Simulation summary

At the r²SCAN level, an Ag3 Al2 La1(0001) slab [P6/mmm, No. 191] (top layer 3 Ag, then LaAl₂ and, on the other side, top layer LaAl₂, then 3 Ag) shows a γ_avg of 1.14 J/m² and a half the trace of the mean surface stress tensor (tensile positive) of 1.4 N/m.
At the r²SCAN level, Cu1 Mn1 Pd6 [Fm3̄m, No. 225] shows an EFG tensor eigenvalue V_zz for Pd of 2.45 ×10²¹ V/m², an asymmetry parameter η of the Pd EFG tensor of 0.15, an absolute value of the nuclear quadrupole coupling constant of palladium of 39.2 MHz, a highest ν_NQR(Pd) of 11.7 MHz, an EFG tensor eigenvalue V_zz for Cu of 0.12 ×10²¹ V/m² and an asymmetry parameter η of the Cu EFG tensor of 0.00.
According to PBE0, a defect pair of an Al vacancy and Al-site Be in wurtzite aluminium nitride [P6₃mc, No. 186] (remark: Be_Al–v_Al(+1) can rearrange into a lower defect; the host may rearrange around Be_Al–v_Al(+1); Be_Al–v_Al can rearrange into a lower defect) has a transition level ε(0/+) measured from the VBM of 1.85 eV.
According to r²SCAN+rVV10, the (041) surface of Sr5Al2As6 [Pbam] (ending in Al over As, from the bulk band edges) has a surface EA of 3.12 eV.
At the r²SCAN+rVV10 level, Al1 H4 K1 O14 P4 [P1̄, No. 2] shows a mean K on-site force constant of 45 N/m, a mean Al on-site force constant of 321 N/m, a mean H on-site force constant of 190 N/m, a mean P on-site force constant of 1065 N/m and a mean O on-site force constant of 420 N/m.
According to r²SCAN, B2 Ru1 Ta2 [P4/mbm, No. 127] has a bare plasma frequency ω_pl of 4.19 eV, a r.m.s. Fermi speed of 4.78 ×10⁵ m/s, an electrical resistivity times electron MFP of 14.2 ×10⁻¹⁶ Ω m², a minimum plasma frequency of 3.90 eV, a ħω_p (max) of 4.72 eV and a figure of merit ρλ along the optimal transport axis of 10.5 ×10⁻¹⁶ Ω m².
According to r²SCAN, Ca2 Ge1 S3 [Immm, No. 71] (remark: has imaginary modes; without LO-TO splitting) has a highest Γ-point phonon frequency of 271 cm-1.
At the r²SCAN + spin-orbit coupling level, valence-band holes in Ba2 Ge1 S4 [P2₁/m, No. 11] shows a S (900 K, doping 1e+18 cm⁻³) of 696 uV/K, a S (900 K, doping 1e+19 cm⁻³) of 498 uV/K, a S (900 K, doping 1e+20 cm⁻³) of 301 uV/K and a S (900 K, doping 1e+21 cm⁻³) of 119 uV/K.
At the r²SCAN+rVV10 with HSE06 band edges level, P42/mnm MgF2(110) on P63/m Ba4Ta2O9(10-12) shows a valence band offset ΔE_v (positive if lower in Ba₄Ta₂O₉) of -4.45 eV and a conduction band offset ΔE_c (positive if lower in Ba₄Ta₂O₉) of -0.42 eV.
At the r²SCAN+rVV10 level, In2 S2 Se1 [P3̄m1, No. 164] shows a formation enthalpy of -0.70 eV per atom.
According to r²SCAN+rVV10, Cd1 Sb2 [P4₃2₁2, No. 96] has an average Cd Bader charge of 0.33 e and an average Sb Bader charge of -0.16 e.
At the optB88-vdW level, Ir-site vanadium in CsCl-type IrAl (site fraction 1/16) shows a density of states N(E) averaged over approximately E_F ± 0.4 eV of 0.268 states/eV per atom, a spin polarisation of the electronic states near the Fermi level of -15.61 %, a total spin moment per cell of 2.984 μB and a maximum local spin moment of 2.123 μB.
In experiments on Ag (phase not stated), the activation energy of diffusion is 1.65 eV (for Al, 873 to 1223 K, tracer). At the r²SCAN level, migration of the Al_{Ag}–V_{Ag} pair in fcc metallic silver shows a 3D migration barrier of 0.51 eV, an energy at the top of the highest solute-atom jump of 0.50 eV, an activation energy for diffusion of 1.31 eV, a single-vacancy formation energy of 0.86 eV and an impurity-vacancy binding energy (positive for attraction) of 0.07 eV.
At the HSE level, NbVN2 [Imm2] (+2.4% uniaxial strain along [001]) shows a calculated band-gap energy of 0.00 eV.
According to r²SCAN+rVV10 and r²SCAN, Cd2 Se1 Te1 [P4̄m2, No. 115] has a stiffness matrix element C11 of 71.8 GPa, a stiffness matrix element C12 of 30.5 GPa, a stiffness matrix element C13 of 42.6 GPa, a stiffness matrix element C33 of 57.4 GPa, a stiffness matrix element C44 of 19.4 GPa and a stiffness matrix element C66 of 8.1 GPa.
At the r²SCAN shifted to the HSE06 gap level, Ac1 F1 Se1 [P6₃/mmc, No. 194] shows an absorption threshold for vertical transitions at α = 1 μm⁻¹ of 3.09 eV, a calculated E_onset − E_g of 0.09 eV, an absorption threshold for vertical transitions at α = 10 μm⁻¹ of 4.26 eV, a direct absorption coefficient at 589 nm of 0.00 per μm and an ideal PCE at 0.5 μm absorber thickness (direct transitions only) of 3.5 %.